Calculated properties

According to HSE06 hybrid DFT, Ag₂ZnSiO₄ [Pc, monoclinic] (carriers: electrons) (remark: or more) has a minimum vertical separation between the two lowest conduction bands near the CBM (HSE06) of 3 eV.